Computed values

stibiocolumbite (NbSbO$_4$), Nb on the Sb site by r²SCAN with HSE06 band edges (remark: further charges may be stable) -> zero phonon line (hole capture at charge +1) 2.62 eV, relaxation energy (hole capture at charge +1) 0.69 eV, mean phonon energy (hole capture at charge +1) 70 meV, lower bound on the Huang Rhys factor (hole capture at charge +1) 9.9, classical barrier to nonradiative capture (hole capture at charge +1) 1.33 eV, emission peak if radiative (hole capture at charge +1) 1.92 eV
ordered W$_{0.5}$Mo$_{0.5}$S$_2$ [P$\bar{6}$m2], W-site vacancy by r²SCAN+rVV10 with HSE06 band edges -> zero phonon line (electron capture at charge 0) 0.94 eV, relaxation energy (electron capture at charge 0) 0.06 eV, emission peak if radiative (electron capture at charge 0) 0.88 eV, emission width at 300 K (electron capture at charge 0) 0.13 eV
stannite ZnCu$_2$SiTe$_4$ [I$\bar{4}$2m], Si on the Zn site by HSE06 -> zero phonon line (electron capture at charge +1) 0.69 eV, relaxation energy (electron capture at charge +1) 0.31 eV, emission peak if radiative (electron capture at charge +1) 0.38 eV, emission width at 300 K (electron capture at charge +1) 0.31 eV
SrGa2Ge2O8 [P21/c], Ga vacancy, site 4e at 0.43 0.08 0.73 by r²SCAN with HSE06 band edges (remark: further charges may be stable) -> zero phonon line (electron capture at charge 0) 2.98 eV, relaxation energy (electron capture at charge 0) 1.20 eV, mean phonon energy (electron capture at charge 0) 59 meV, classical barrier to nonradiative capture (electron capture at charge 0) 0.66 eV, emission peak if radiative (electron capture at charge 0) 1.78 eV, emission width at 300 K (electron capture at charge 0) 0.69 eV
B-Nb$_2$O$_5$, substitutional In on the Nb site by r²SCAN with HSE06 band edges (remark: further charges may be stable) -> zero phonon line (electron capture at charge -1) 2.95 eV, relaxation energy (electron capture at charge -1) 1.34 eV, mean phonon energy (electron capture at charge -1) 54 meV, lower bound on the Huang Rhys factor (electron capture at charge -1) 24.9, classical barrier to nonradiative capture (electron capture at charge -1) 0.49 eV, emission peak if radiative (electron capture at charge -1) 1.62 eV
InSb2S4Cl [C2/m], Sn on Sb's site, site 4i at 0.45 0 0.22 by r²SCAN+rVV10 with HSE06 band edges (remark: further charges may be stable) -> zero phonon line (electron capture at charge 0) 1.55 eV, relaxation energy (electron capture at charge 0) 0.50 eV, mean phonon energy (electron capture at charge 0) 25 meV, lower bound on the Huang Rhys factor (electron capture at charge 0) 20.4, classical barrier to nonradiative capture (electron capture at charge 0) 0.55 eV, emission peak if radiative (electron capture at charge 0) 1.05 eV
Zn$_3$Ca$_3$Te$_2$O$_{12}$ [Ia$\bar{3}$d], Zn-site vacancy by r²SCAN with HSE06 band edges -> zero phonon line (electron capture at charge -1) 2.23 eV, relaxation energy (electron capture at charge -1) 1.20 eV, mean phonon energy (electron capture at charge -1) 58 meV, lower bound on the Huang Rhys factor (electron capture at charge -1) 20.8, classical barrier to nonradiative capture (electron capture at charge -1) 0.22 eV, emission peak if radiative (electron capture at charge -1) 1.02 eV
BeGeN$_2$ [Pna2$_1$], N-site vacancy, site at 0.07 0.12 0.37, multiplicity 4, Wyckoff letter a by r²SCAN with HSE06 band edges (remark: further charges may be stable) -> zero phonon line (hole capture at charge 0) 3.14 eV, relaxation energy (hole capture at charge 0) 0.69 eV, mean phonon energy (hole capture at charge 0) 70 meV, lower bound on the Huang Rhys factor (hole capture at charge 0) 9.8, classical barrier to nonradiative capture (hole capture at charge 0) 2.18 eV, emission peak if radiative (hole capture at charge 0) 2.45 eV
zinc-blende GaAs [F$\bar{4}$3m], substitutional Na on the Ga site by DD-RSH-CAM (remark: further charges may be stable) -> zero phonon line (hole capture at charge -2) 0.78 eV, mean phonon energy (hole capture at charge -2) 17 meV
cubic CeO$_2$, Mo at an interstitial site by r²SCAN with HSE06 band edges (remark: further charges may be stable) -> zero phonon line (electron capture at charge +3) 1.77 eV, relaxation energy (electron capture at charge +3) 0.28 eV, mean phonon energy (electron capture at charge +3) 47 meV, lower bound on the Huang Rhys factor (electron capture at charge +3) 6.1, classical barrier to nonradiative capture (electron capture at charge +3) 1.93 eV, emission peak if radiative (electron capture at charge +3) 1.48 eV
Sr3Te2S [I4/mmm], Li on Sr's site, site 2a at 0 0 0 by r²SCAN+rVV10 with HSE06 band edges (remark: further charges may be stable) -> zero phonon line (electron capture at charge 0) 2.28 eV, relaxation energy (electron capture at charge 0) 0.46 eV, mean phonon energy (electron capture at charge 0) 21 meV, lower bound on the Huang Rhys factor (electron capture at charge 0) 21.8, classical barrier to nonradiative capture (electron capture at charge 0) 1.81 eV, emission peak if radiative (electron capture at charge 0) 1.82 eV
2H-MoSe$_2$, H at an interstitial site by r²SCAN+rVV10 with HSE06 band edges (remark: The perfect crystal gains by a distortion that a defect or a carrier set off in another calculation, so it is probably unstable at 0 K, and these numbers are for the undistorted form) -> zero phonon line (hole capture at charge 0) 0.99 eV, relaxation energy (hole capture at charge 0) 0.14 eV, mean phonon energy (hole capture at charge 0) 28 meV, lower bound on the Huang Rhys factor (hole capture at charge 0) 4.9, classical barrier to nonradiative capture (hole capture at charge 0) 1.31 eV, emission peak if radiative (hole capture at charge 0) 0.85 eV